First-principles data

h-boron nitride (P63/mmc), Cd incorporated on the B sublattice; DD-RSH-CAM; (0/-) defect level above the top of the valence band 3.14 eV; (0/-) defect level below the bottom of the conduction band 3.59 eV
barium niobium sulfide Ba6Nb5S17 (P1); HSE06 hybrid DFT; largest absolute integrated magnetization in any Nb atomic sphere 0.26 μB
cesium manganese plutonium fluoride Cs2Mn3PuF12 (C2/m); r²SCAN+U; mean energy of the filled plutonium 5f states measured from the Fermi level -1.61 eV; per-atom electron population of the occupied F(2p) states 5.7; mean energy of the filled fluorine 2p states measured from the Fermi level -5.21 eV
Ba-Pt-Ga-Al compound Ba2PtGaAl2 (P4mm); r2SCAN meta-GGA; ωp 3.66 eV; Fermi-surface rms average of vF 5.98 ×10⁵ m/s; resistivity–mean free path product (ρλ) 22.6 ×10⁻¹⁶ Ω m²; minimum plasma frequency 1.47 eV; maximum plasma frequency 4.36 eV; figure of merit ρλ along the optimal transport axis 16.1 ×10⁻¹⁶ Ω m²
InAl4Sb5 (Imm2); HSE06 hybrid DFT; calculated band gap 1.63 eV
Sr-Pt-Al compound Sr3Pt4Al4 (Cmcm); r2SCAN meta-GGA; per-atom electron population of the occupied Pt(5d) states 9.3; mean energy of the filled platinum 5d states measured from the Fermi level -3.55 eV; per-atom electron population of the occupied Al(3p) states 2.3; mean energy of the filled aluminum 3p states measured from the Fermi level -3.50 eV
Nb-Pt compound Nb5Pt (C2/m); r²SCAN+SOC; electronic DOS in a window of about ±0.2 eV centered on the Fermi energy 0.749 states/eV per atom
Hf-Ti-Nb-Au compound HfTiNbAu (P4mm); r2SCAN meta-GGA; resistivity–mean free path product along the worst axis 12.2 ×10⁻¹⁶ Ω m²
Ca4Al2Si2O11 (C2), (31-1) surface, ending in half a plane of O over 2 O and, on the other side, ending in half a plane of O over CaO2; r2SCAN meta-GGA; mean surface energy γ 1.18 J m-2; average isotropic surface stress (positive = tensile) 1.9 N/m
CaO2 (Cmcm); r²SCAN with spin–orbit coupling; magnitude of the valence-band spin splitting 0.00 meV; coefficient α of the SOC-induced valence-band spin splitting 0.00 eV Å; spin splitting of the conduction band 0.00 meV; conduction-band spin-splitting coefficient α 0.00 eV Å
LiGeS2 (R-3m); r²SCAN+rVV10; formation energy per atom -0.72 eV per atom
cubic diamond (carbon), defect pair of substitutional Mg and substitutional As; HSE06 hybrid DFT; binding energy Eb (positive = bound) for EF at the VBM 1.39 eV; binding energy Eb (positive = bound) for EF at midgap 2.42 eV; binding energy Eb (positive = bound) for EF at the CBM 1.89 eV; binding energy Eb (positive = bound) for neutral defects 5.41 eV